Crystal  Symmetry  System  Theory  Remark  Result
Ni₂PtSi  I4/mcm, no. 140  -  r2SCAN  -  incompressibility 231 GPa
WTi₂VO₈  Cmmm, no. 65  -  optPBE-vdW  not the ground state; doubtful: it includes the strain energy of another functional's geometry  formation energy per atom -2.82 eV per atom
AgRhCl4  C2/m  -  HSE06  -  calculated smallest direct gap 2.30 eV; calculated fundamental gap including spin–orbit effects 1.91 eV
Nd2OSeF2  P63/m  -  r2SCAN  -  electron–LO-phonon coupling constant α_e 2.31; e⁻ polaron binding energy 106 meV; electron effective mass including polaronic renormalisation 1.1 m₀; averaged LO-phonon energy E_LO 44 meV
Na₂LiSb  P6₃/mmc, no. 194  -  r²SCAN+rVV10  -  average Bader volume of Na 11.2 Å^3; average Bader volume of Li 4.6 Å^3; average Bader volume of Sb 74.6 Å^3
Cs₂KPbF₈  P2/m, no. 10  -  r2SCAN  -  volume per atom 21.4 Å³ per atom
Li₃Ag₂AuAt₆  P31m, no. 157  -  PBEsol  -  formation energy per atom -0.62 eV per atom
Hf₂Zr₂Se₇Te  Pm, no. 6  uniaxial [100] strain of +1.5%  MACE-MPA-0+D3(BJ) (machine-learned potential)  -  volume per atom 25.3 Å³ per atom